Calculated properties

monoclinic V3Mn3Sn2 (Pm) was studied in LDA (remark: doubtful), where its cell volume (Z = 1) equals 109.9 Å³.
Within PBEsol, orthorhombic YbCeSe3 (Cmcm) is found to have a volume of the conventional unit cell (20 atoms) of 503.1 Å³.
Co2Ge3O8 (C2/m) was studied in r²SCAN, where its unit cell volume (Z = 2) equals 270.2 Å³.
Within optB86b-vdW, tetragonal Ge2C (I-4m2) is found to have a conventional cell volume of 183.1 Å³ and a number of formula units Z of 4.